At the r2SCAN level, InPd2Tb2 [#127] shows an energy below which phonons contribute half of the electrical resistivity at 77 K of 9.5 meV.

At the r²SCAN+rVV10 level, nickel replacing platinum in Mn3Nb2Pt [#166] (1 in 4) shows a substitution energy E_sub of 0.49 eV.

According to r²SCAN+rVV10, C6LiNa5O12 [#2] has a B_0 of 43 GPa.

According to r²SCAN+rVV10, AuBa4Cl2Rh [#10] has a ρλ along the worst axis of 133 ×10⁻¹⁶ Ω m² and a transport spin polarization of -9 %.